Computed values

formula; symmetry; functional; n(Ta 5d) per atom summed over filled states; EF-referenced center of mass of the occupied Ta 5d partial DOS [eV]; n(Mo 4d) per atom summed over filled states; EF-referenced center of mass of the occupied Mo 4d partial DOS [eV]; n(Mn 3d) per atom summed over filled states; EF-referenced center of mass of the occupied Mn 3d partial DOS [eV]
Ta-Mo-Mn compound Ta₆MoMn₅; Cmmm; r2SCAN; 4.0; -2.54; 5.5; -2.29; 6.0; -1.65